First-principles data

Formula, Method, ⟨mh*⟩ [m₀]
β-lithium gallium oxide, "r2SCAN+rVV10, averaged at 300 K", 1.88